InSnSe (space group P-3m1, no. 164), for T = 300 K; r²SCAN+rVV10 (remark: metallic, and in good metals electrons carry most of the heat; the lattice part leaves out scattering by electrons, so may be too high); lattice thermal conductivity (a): 5.6 W/(m K); lattice thermal conductivity (b): 5.6 W/(m K); lattice thermal conductivity (c): 1.3 W/(m K)
La4Rh7P6 (space group Im-3m, no. 229); r²SCAN; hydrostatic bulk modulus: 127 GPa
BaCuSb3 (space group Cmcm, no. 63); r²SCAN+rVV10; unscreened plasma energy of free electrons: 5.18 eV; least unscreened plasma energy over polarisations: 1.42 eV; lowest plasmon: 12.82 eV; plasmonic quality −ε1/ε2 at 633 nm: 0.16; sunlight absorbed by an opaque piece: 41 %
Ca2MgGa4Al3 (space group P-4m2); r²SCAN; colour CIELAB (L*): 82; colour CIELAB (a*): -3; colour CIELAB (b*): 0.00; colour CIELAB (C*): 3
Mg2Zr2Cd (space group I4/mmm, no. 139); MACE-MPA-0 (machine-learned potential); lowest optical phonon at the zone centre (negative if imaginary): 84.86 cm⁻¹
HfCo2RuB (space group P4/mmm); r²SCAN with spin–orbit coupling; orbital moments (spins along a, Co): 0.034 μB
CuAu (space group Pm-3m, no. 221); r²SCAN; mean Bader charge (Cu): 0.38 e; mean Bader charge (Au): -0.38 e
HfFePtAl (space group F-43m, no. 216); r²SCAN; colour CIELAB (L*): 71; colour CIELAB (a*): 1; colour CIELAB (b*): -4; colour CIELAB (C*): 4
C3H8N2S2 (space group P21/c, no. 14); r²SCAN with spin–orbit coupling; valence spin splitting: 0.00 meV; valence spin splitting coefficient α: 0.00 eV Å; conduction spin splitting: 0.00 meV; conduction spin splitting coefficient α: 0.00 eV Å
TiCl3 (space group C2/m, no. 12); r²SCAN+U+rVV10; formation energy: -1.90 eV per atom; vs experimental value: TiCl3 (phase not stated): formation enthalpy -721.7 kJ/mol, or -1.87 eV/atom (298.15 K)
CuZn(110) on CoSi2(111) (fluorite structure); r²SCAN+rVV10; work of separation: 2.81 J/m²; work of adhesion (at most twice the metal's surface energy): 2.81 J/m²; contact angle: 42 degrees; spacing: 1.87 Å
wurtzite InSb(21-30), InSb termination above InSb; r²SCAN+rVV10; outer atoms move out from slab middle (In): -0.67 Å; outer atoms move out from slab middle (Sb): 0.24 Å